{"formula": "hexagonal barium silver phosphide BaAgP", "sg": "P6_3/mmc, No. 194", "xc": "r2SCAN+SOC", "cell volume (6 atoms) [Å³]": 156.9}
{"formula": "orthorhombic ordered K0.5Na0.5CuS", "sg": "Imm2, No. 44", "xc": "HSE", "cell volume [Å³]": 486.8, "number of atoms in the cell": 24}
{"formula": "orthorhombic zirconium molybdenum ruthenium silicide Zr3MoRu2Si3", "sg": "Amm2, No. 38", "xc": "optPBE-vdW", "cell volume (18 atoms) [Å³]": 295.3, "volume per atom [Å³]": 16.41}
{"formula": "cubic manganic fluoride", "sg": "Pm-3m, No. 221", "xc": "r²SCAN", "cell volume (8 atoms) [Å³]": 112.0}
{"formula": "tetragonal Ta2Hf2CN3", "sg": "P4mm, No. 99", "xc": "GGA-PBEsol", "cell volume (8 atoms) [Å³]": 88.56}
{"formula": "monoclinic SiGeN2O", "sg": "P2_1, No. 4", "xc": "r²SCAN", "cell volume (10 atoms) [Å³]": 128.1}
{"formula": "triclinic platinum tungsten oxide Pt2WO5", "sg": "P1, No. 1", "xc": "r²SCAN", "cell volume (Z = 10) [Å³]": 1070}
{"formula": "orthorhombic titanium zirconium carbide TiZr2C2", "sg": "Immm, No. 71", "xc": "HSE", "cell volume (10 atoms) [Å³]": 142.3}